Simulation summary

Compound; Space group; Case; Functional; Remark; Result
α-quartz silicon(IV) oxide; -; complex formed by an interstitial K atom and Zr on the Si site (K_i–Zr_Si); r2SCAN; -; pair binding energy for Zr_Si^0 + K_i^+ -> (Zr_Si-K_i)^+ (positive means attraction) 0.23 eV
diamond cubic elemental silicon; Fd-3m; complex formed by an interstitial Na atom and substitutional C (Na_i–C_Si); HSE06; -; "pair binding energy for Fermi level at the valence band maximum (positive means attraction) -0.41 eV; pair binding energy for Fermi level in the middle of the gap (positive means attraction) -0.41 eV"
α-gallium mononitride; -; complex formed by Ge on the Ga site and As on the N site (Ge_Ga–As_N); r2SCAN; -; pair binding energy for As_N^0 + Ge_Ga^+ -> (As_N-Ge_Ga)^+ (positive means attraction) 0.15 eV
monoclinic hafnium(IV) oxide; -; complex formed by an interstitial H atom and Si on the Hf site (H_i–Si_Hf); PBE0; -; "pair binding energy for Si_Hf^0 + H_i^+ -> (Si_Hf-H_i)^+ (positive means attraction) 0.69 eV; pair binding energy for Si_Hf^0 + H_i^- -> (Si_Hf-H_i)^- (positive means attraction) 1.87 eV"
4H-carborundum; P6_3mc; complex formed by Ti on the Si site and a Si-on-C antisite (Ti_Si–Si_C); r2SCAN; -; "pair binding energy for Si_C^+ + Ti_Si^0 -> (Si_C-Ti_Si)^+ (positive means attraction) 0.64 eV; pair binding energy for Si_C^0 + Ti_Si^0 -> (Si_C-Ti_Si)^0 (positive means attraction) 0.34 eV; pair binding energy for Si_C^0 + Ti_Si^- -> (Si_C-Ti_Si)^- (positive means attraction) 0.53 eV"
corundum (aluminum(III) oxide); -; complex formed by Zn on the Al site and Si on the Al site (Zn_Al–Si_Al); r2SCAN; -; "pair binding energy for Si_Al^+ + Zn_Al^+ -> (Si_Al-Zn_Al)^2+ (positive means attraction) -0.28 eV; pair binding energy for Si_Al^+ + Zn_Al^0 -> (Si_Al-Zn_Al)^+ (positive means attraction) 0.17 eV; pair binding energy for Si_Al^+ + Zn_Al^- -> (Si_Al-Zn_Al)^0 (positive means attraction) 0.63 eV; pair binding energy for Si_Al^- + Zn_Al^- -> (Si_Al-Zn_Al)^2- (positive means attraction) -0.03 eV"
m-zirconium(IV) oxide; -; complex formed by Sr on the Zr site and La on the Zr site (Sr_Zr–La_Zr); HSE06; "the host may rearrange around La_Zr–Sr_Zr(0); the host may rearrange around Sr_Zr(0)"; pair binding energy for La_Zr^0 + Sr_Zr^0 -> (La_Zr-Sr_Zr)^0 (positive means attraction) 0.80 eV
bixbyite In2O3; Ia-3; Hf on In's site next to a vacancy of O; PBE0; -; "pair binding energy for Hf_In^+ + v_O^2+ -> (Hf_In-v_O)^3+ (positive means attraction) -1.02 eV; pair binding energy for Hf_In^+ + v_O^+ -> (Hf_In-v_O)^2+ (positive means attraction) -0.82 eV"